DFT results

A sodium interstitial defect in post-perovskite MgGeO3 [Cmcm, no. 63] was studied in r2SCAN, against HSE06's band edges, where its donor ionisation energy (EC − ED) equals 0.26 eV and its distance of the deepest charge transition level from the closer band edge equals 0.26 eV. A lithium interstitial defect in BeCN2 [I-4m2, no. 119] was studied in r2SCAN, against HSE06's band edges, where its donor ionisation energy (EC − ED) equals 1.67 eV, its acceptor ionisation energy (EA − EV) equals 3.34 eV and its distance of the deepest charge transition level from the closer band edge equals 1.67 eV.